Computed values

r2SCAN+rVV10 run on B1 silver(I) fluoride finished: unit-cell volume (Z = 4) = 116.6 Å³, volume per atom = 14.57 Å³
PET-OMat-S (machine-learned potential) run on PbLaTi2O6 (No. 155) finished: unit cell volume (hexagonal axes) = 375.5 Å³, number of formula units Z = 3, volume per atom = 12.52 Å³
DFT-r2SCAN run on FeAlSi (Fdd2) finished: conventional cell volume (Z = 8) = 289.2 Å³
MACE-MPA-0 (machine-learned potential) run on yttrium oxytelluride (Y2O2Te) (No. 139) finished: cell volume (Z = 2) = 192.7 Å³
HSE06+D3 run on samarium(III) sulfide (Sm2S3) (No. 62) finished: cell volume V = 435.4 Å³, number of formula units Z = 4, volume per atom = 21.77 Å³
DFT-HSE06 run on MgCu2SiS3Se (No. 8) finished: unit cell volume (16 atoms) = 314.9 Å³
DFT (LDA) run on zinc blende magnesium sulfide finished: unit cell volume = 175.6 Å³, number of formula units Z = 4
rev-vdW-DF2 run on CuSn2GeO4 (Cm) finished: unit cell volume (Z = 2) = 239.3 Å³
DFT-r2SCAN run on Sc2PdAuGa4 (No. 38) finished: volume of the unit cell (Z = 2) = 274.4 Å³
DFT-r2SCAN run on KBa4Ca(BO3)3Te (I4/mcm) finished: unit cell volume (152 atoms) = 2700 Å³
DFT-PBEsol run on ordered K0.5Na0.5InBr2 (No. 10) finished: conventional cell volume (8 atoms) = 262.2 Å³
DFT-r2SCAN run on ScInAl2N4 (No. 12) finished: unit cell volume = 162.2 Å³, number of formula units Z = 2
MACE-MPA-0 (machine-learned potential) run on LuPd (P21/m) finished: unit-cell volume = 86.11 Å³, number of formula units Z = 2
DFT-r2SCAN run on Sr2(PO4)I (P21/c) finished: unit cell volume = 639.4 Å³, number of atoms in the cell = 32, volume per atom = 19.98 Å³
DFT-r2SCAN run on Ca3GaN3 (No. 176) finished: unit cell volume (14 atoms) = 224.0 Å³
MACE-MPA-0 (machine-learned potential) run on Nb8Pd (Fmmm) finished: volume of the conventional unit cell (36 atoms) = 643.3 Å³